Computed values

Task: estimate the r2SCAN+U+rVV10 result for CoPt(NH3)4(C2O4)2·4H2O (I222).
Answer: volume of the unit cell 756.0 Å³ and number of atoms in the cell 84

Q: What does PET-OMat-S (machine-learned potential) give for Ni4N (P-43m)?
A: The unit-cell volume is 53.50 Å³ and the number of atoms in the cell is 5.

Q: What does DFT-r2SCAN give for IrSc<sub>6</sub>Te<sub>2</sub> (P-62m)?
A: The cell volume is 200.1 Å³ and the number of formula units Z is 1.

Task: estimate the PET-OMat-S (machine-learned potential) result for Ni<sub>3</sub>Ta (Fm-3m).
Answer: conventional cell volume (16 atoms) 199.8 Å³ and volume per atom 12.49 Å³

Task: estimate the DFT-PBE result for CuAl2CGe (P3m1).
Answer: volume of the conventional unit cell 75.21 Å³ and number of formula units Z 1

Q: What does SevenNet-l3i5 (machine-learned potential) give for PbRuO3 (P63/mmc)?
A: The unit-cell volume (Z = 6) is 391.5 Å³ and the volume per atom is 13.05 Å³.

Task: estimate the PET-OMat-S (machine-learned potential) result for GeS (R3m).
Answer: unit cell volume (hexagonal axes) 126.7 Å³ and number of formula units Z 3

Q: What does DFT-HSE06 give for AgZrGe<sub>2</sub> (P4/nmm)?
A: The volume of the conventional unit cell (8 atoms) is 143.7 Å³ and the volume per atom is 17.97 Å³.

Task: estimate the DFT-r2SCAN result for Ni<sub>9</sub>K<sub>2</sub>B<sub>6</sub> (R-3c).
Answer: volume of the conventional unit cell (hexagonal axes) 1185 Å³ and number of formula units Z 6

Task: estimate the DFT-PBE result for Zn<sub>3</sub>MgO<sub>4</sub> (Amm2).
Answer: conventional cell volume 206.4 Å³, number of formula units Z 2 and volume per atom 12.90 Å³

Q: What does PET-OMat-S (machine-learned potential) give for In3GaN4 (R3m)?
A: The cell volume (hexagonal axes, 24 atoms) is 360.4 Å³ and the volume per atom is 15.01 Å³.

Task: estimate the r2SCAN+rVV10 result for TaTl<sub>3</sub>S<sub>4</sub> (I-43m).
Answer: cell volume V (Z = 2) 448.0 Å³ and volume per atom 28.00 Å³